TeI<sub>3</sub>Br in Pmn2<sub>1</sub> | r²SCAN+rVV10 | unit cell volume (Z = 2): 412.7 Å³
K2Co3O6 in C2 | r²SCAN+U | unit cell volume: 257.4 Å³ | number of atoms in the cell: 22
Ti<sub>2</sub>CoNi<sub>2</sub>Si<sub>4</sub> in P-3m1 | DFT-PBEsol | unit-cell volume: 122.8 Å³ | number of formula units Z: 1
TiAuZn2 in P4/mmm | MACE-MPA-0 (machine-learned potential) | cell volume V: 63.99 Å³ | number of formula units Z: 1
NaNb<sub>4</sub>O<sub>5</sub>F in P4/mmm | DFT-r2SCAN | volume of the conventional unit cell (11 atoms): 142.1 Å³ | volume per atom: 12.92 Å³
Sb<sub>4</sub>O<sub>2</sub>S<sub>2</sub>TeSe in Cm | BEEF-vdW | unit cell volume: 528.7 Å³ | number of formula units Z: 2
Pb<sub>2</sub>HfTiO<sub>6</sub> in P4/mmm | DFT-PBEsol | conventional cell volume: 130.0 Å³ | number of formula units Z: 1 | volume per atom: 13.00 Å³
Mn2WO6 in P42/mnm | r²SCAN+U | unit-cell volume: 194.6 Å³ | number of formula units Z: 2 | volume per atom: 10.81 Å³
MgZnO<sub>2</sub> in Pm | DFT (LDA) | unit cell volume: 186.3 Å³ | number of formula units Z: 4 | volume per atom: 11.64 Å³
BiGa<sub>2</sub>AlN<sub>4</sub> in C2 | DFT-HSE06 | conventional cell volume: 208.4 Å³ | number of formula units Z: 2
Cu2Ni in Cmcm | AM05 | volume of the unit cell: 131.5 Å³ | number of atoms in the cell: 12 | volume per atom: 10.96 Å³
Al2S3 in C2/m | r²SCAN+D3(BJ) | unit cell volume: 445.9 Å³ | number of formula units Z: 4
Ta<sub>2</sub>TiNi<sub>3</sub>Al<sub>18</sub> in C2 | EAM (force field) | volume of the conventional unit cell (Z = 2): 768.2 Å³ | volume per atom: 16.01 Å³
Ag<sub>2</sub>CdGeTe<sub>4</sub> in Fmm2 | DFT-PBEsol | unit cell volume: 1001 Å³ | number of formula units Z: 4
ZrOsB in P-62m | DFT-r2SCAN | unit cell volume: 241.2 Å³ | number of atoms in the cell: 18
Ca<sub>2</sub>AlGa<sub>3</sub>B<sub>4</sub>O<sub>14</sub> in R3 | DFT-PBEsol | cell volume (hexagonal axes): 976.5 Å³ | number of formula units Z: 3
HfCuGa in P-62m | DFT-PBEsol | volume of the unit cell: 139.8 Å³ | number of formula units Z: 3 | volume per atom: 15.53 Å³
La<sub>3</sub>C<sub>2</sub>I<sub>3</sub> in C222<sub>1</sub> | r²SCAN+rVV10 | unit cell volume: 3794 Å³ | number of formula units Z: 16 | volume per atom: 29.64 Å³
Sn<sub>3</sub>Te<sub>4</sub> in R-3m | rev-vdW-DF2 | unit-cell volume (hexagonal axes, 21 atoms): 676.1 Å³
palmierite-type Ba<sub>3</sub>V<sub>2</sub>O<sub>8</sub> | DFT-r2SCAN | unit cell volume (hexagonal axes, Z = 3): 619.7 Å³
NbMoCr<sub>3</sub>C<sub>2</sub> in Cm | r²SCAN+rVV10 | cell volume: 149.1 Å³ | number of formula units Z: 2
CaLa<sub>3</sub>Pt<sub>2</sub>Si<sub>2</sub> in P1 | PET-MAD-S 1.6 (machine-learned potential) | unit cell volume: 404.7 Å³ | number of atoms in the cell: 16
Nb5CoZn4 in P4/mmm | DFT-HSE06 | unit cell volume (Z = 1): 157.7 Å³
Si<sub>5</sub>C<sub>4</sub>Sn in R3m | GFN1-xTB (tight binding) | unit cell volume (hexagonal axes): 392.3 Å³ | number of formula units Z: 3 | volume per atom: 13.08 Å³